Calculated properties

Task: estimate the optB86b-vdW result for La2Au3Ag (Pmm2) (remark: doubtful: it includes the strain energy of another functional's geometry).
Answer: formation energy -0.7 eV per atom

Task: estimate the HSE06+SOC result for holes in 2H-tungsten disulphide (P6₃/mmc, hexagonal).
Answer: highest power factor over relaxation time (300 K) 4.8 ×10¹⁰ W/(m K² s) and highest power factor over relaxation time (900 K) 27 ×10¹⁰ W/(m K² s)

Task: estimate the r2SCAN result for MgTiAu6 (C2/m).
Answer: nearest neighbours (Au–Au) 2.85 Å, nearest neighbours (Ti–Au) 2.86 Å and nearest neighbours (Mg–Au) 2.89 Å

Q: What does LDA give for zinc-blende InP (F-43m) (-1% biaxial strain in the (110) plane)?
A: The lowest optical phonon at the zone centre (negative if imaginary) is 310.9 cm⁻¹.

Q: What does r2SCAN give for Zr3NbIn2 (Cmmm)?
A: The bulk modulus is 110 GPa.

Q: What does r2SCAN give for Hf(SO₄)₂ (hafnium sulphate) (Pnma, orthorhombic)?
A: The static dielectric constant is 10.

Q: What does r2SCAN give for CoB (cobalt monoboride) (Pnma, orthorhombic) (shear strain of +3% between the [100] and [010] directions)?
A: The calculated band gap is 0.0 eV.
When unstrained CoB (Pnma) is measured, the band gap is 0 eV (a metal, no gap).

Task: estimate the r2SCAN result for KAgPb2 (Cmcm).
Answer: interband ε2 (0.5 eV) 14, interband ε2 (0.75 eV) 21, interband ε2 (1 eV) 18, interband ε2 (1.25 eV) 22, interband ε2 (1.5 eV) 24 and interband ε2 (2 eV) 19

Q: What does r²SCAN+rVV10 give for La3CuSnSe7 (P63)?
A: The mean Bader basin volume (La) is 21.7 Å³, the mean Bader basin volume (Cu) is 15.1 Å³, the mean Bader basin volume (Sn) is 19.0 Å³ and the mean Bader basin volume (Se) is 30.7 Å³.

Task: estimate the r2SCAN result for PdCu₅Au₂ intermetallic (I4/mmm, tetragonal).
Answer: absorption of a small sphere in water (400 to 700 nm) 23 μm²/μm³ and absorption of a small sphere in water (700 to 1350 nm) 3.6 μm²/μm³

Task: estimate the r2SCAN result for C1 Si1 Ti2 (P6₃/mmc, hexagonal) (+1.5% isotropic strain within the (0001) plane).
Answer: lowest optical phonon at the zone centre (negative if imaginary) 119.0 cm⁻¹

Q: What does r2SCAN give for H2 Li2 S1 Se1 (Pmc2₁, orthorhombic)?
A: The energy above hull is 2 meV/atom, the cohesive energy is 3.02 eV/atom and the density is 2.06 g/cm³.

Q: What does r²SCAN+rVV10 give for Ba4 K1 O1 Sb3 (I4/mcm, tetragonal)?
A: The rms displacement along one axis at 298 K (K) is 0.171 Å, the rms displacement along one axis at 298 K (Ba) is 0.114 Å, the rms displacement along one axis at 298 K (Sb) is 0.113 Å and the rms displacement along one axis at 298 K (O) is 0.120 Å.

Task: estimate the r²SCAN shifted to the HSE06 gap result for Ca2AcRuO6 (Pc).
Answer: refractive index at 589 nm (at 50° from a) 2.28, refractive index at 589 nm (at 15° from c) 2.31 and refractive index at 589 nm (along b) 2.33

Task: estimate the r²SCAN+U and HSE06 result for O9 P2 V1 Zn2 (I4cm, tetragonal).
Answer: strongest infrared line 935 cm-1, strongest infrared line's intensity 3220 km/mol, total infrared intensity 9518 km/mol and highest polar longitudinal frequency 1292 cm-1

Task: estimate the PBEsol result for iron copper carbide (Fe₃Cu₃C₂) (R32, rhombohedral).
Answer: calculated band gap 0.0 eV

Q: What does r2SCAN give for MgAl11 (P6/mmm)?
A: The elastic constant (C11) is 136 GPa, the elastic constant (C12) is 67.2 GPa, the elastic constant (C13) is 45.9 GPa, the elastic constant (C33) is 128 GPa and the elastic constant (C44) is 15.0 GPa.

Q: What does r²SCAN+U give for thallium cerium magnesium chloride (TlCeMgCl₆) (P3̄1c, trigonal)?
A: The energy above hull is 47 meV/atom and the density is 3.40 g/cm³.

Q: What does r²SCAN+rVV10 give for sodium manganese protactinium telluride (Na₂Mn₂PaTe₆) (C2/m, monoclinic)?
A: The net magnetic moment is 0.8 μB per atom.

Task: estimate the HSE06 result for Ba2MgP2 (Cmc21).
Answer: calculated smallest direct gap 1.832 eV

Q: What does r2SCAN give for yttrium magnesium nickel germanide (YMgNi₂Ge₂) (P3̄m1, trigonal)?
A: The field gradient Vzz (Ni) is 2.01 ×10²¹ V/m², the field gradient's asymmetry (Ni) is 0.00, the quadrupole coupling size (Ni) is 7.88 MHz, the highest NQR line (Ni) is 3.94 MHz, the field gradient Vzz (Ge) is 6.49 ×10²¹ V/m² and the field gradient's asymmetry (Ge) is 0.00.

Task: estimate the r2SCAN result for rubidium cadmium plutonium oxide (Rb₂CdPuO₆) (Fm3̄m, cubic).
Answer: states at the Fermi level 0.35 per eV per atom

Q: What does r2SCAN give for magnesium zirconium arsenide (MgZrAs) (P4/nmm, tetragonal)?
A: The volume is 19 Å³ per atom.

Task: estimate the r2SCAN result for F1 La1 O3 Si1 (P6̄2c, hexagonal).
Answer: lattice thermal conductivity along a at 300 K by the Boltzmann equation in r2SCAN 2.06 W/(m K), lattice thermal conductivity along b at 300 K by the Boltzmann equation in r2SCAN 2.06 W/(m K), lattice thermal conductivity along c at 300 K by the Boltzmann equation in r2SCAN 1.94 W/(m K), free path beyond which half of the heat is carried at 300 K by the Boltzmann equation in r2SCAN 19.5 nm, mean lattice thermal conductivity with one isotope of each element at 300 K by the Boltzmann equation in r2SCAN 2.04 W/(m K) and share of the heat-carrying phonons' scattering that is by four-phonon collisions at 300 K by the Boltzmann equation in r2SCAN 9.8 %

Task: estimate the r2SCAN result for Zr3Rh5 (Cmcm).
Answer: states at the Fermi level per eV per atom of its element (Zr 4d) 0.25 and states at the Fermi level per eV per atom of its element (Rh 4d) 0.33

Task: estimate the r²SCAN+U result for RbK2VF6 (P21/c).
Answer: energy above hull 23 meV/atom and density 3.14 g/cm³

Q: What does HSE06+SOC give for electrons in barium hafnium oxide (Ba₂HfO₄) (Pbam, orthorhombic)?
A: The Seebeck coefficient at 300 K (doping 1e+18 per cm³) is -436 μV/K, the Seebeck coefficient at 300 K (doping 1e+19 per cm³) is -243 μV/K, the Seebeck coefficient at 300 K (doping 1e+20 per cm³) is -86 μV/K and the Seebeck coefficient at 300 K (doping 1e+21 per cm³) is -23 μV/K.

Task: estimate the WC result for Cd_Sn in Ca₂SnO₄ (calcium orthostannate) (Pbam, orthorhombic) (sublattice concentration 1/4) (remark: doubtful: the moment doesn't fit the electron count, so bands are partly filled on this k-mesh).
Answer: calculated widest gap near the Fermi level 2.295 eV and calculated gap between filled and empty levels 0.000 eV
Experiment gives undoped Ca2SnO4 (Pbam) a band gap of 5.05 eV.

Task: estimate the r2SCAN result for O vacancy in α-Al2O3 (R-3c).
Answer: transition level above valence band (+2/+1) 2.60 eV, transition level above valence band (+1/0) 3.31 eV and transition level above valence band (0/-2) 7.15 eV

Q: What does PBEsol give for Co2 Ge1 Ru1 Si2 (Amm2, orthorhombic) (ε = +2% along [001], all other strain components zero)?
A: The spin polarisation near the Fermi level is -32.28 %, the largest spin moment on one atom is 0.708 μB, the energy relative to the unstrained cell is 3.897 meV/atom and the uniaxial stress, positive in tension is 5.495 GPa.

Task: estimate the r2SCAN result for Mg₅AgAu₃ intermetallic (P6₃/mcm, hexagonal).
Answer: mean Bader charge (Mg) 1.57 e, mean Bader charge (Ag) -0.65 e and mean Bader charge (Au) -2.40 e

Task: estimate the r²SCAN+rVV10 result for a SnO₂(101) (P4₂/mnm)/WS₂(0001) (P6₃/mmc) stack.
Answer: work of separation 0.43 J/m², shortest distance across 2.86 Å and interface dipole 0.51 eV